DFT results

1. C<sub>18</sub>H<sub>8</sub>B<sub>2</sub>N<sub>4</sub>O<sub>4</sub> (space group #2): r²SCAN+rVV10 B/G 2.40, compressional wave velocity 3.59 km/s, shear-wave speed c<sub>s</sub> 1.86 km/s, average elastic wave velocity v<sub>m</sub> 2.08 km/s, Debye temp. 279 K, κ<sub>min</sub> 0.83 W/(m·K)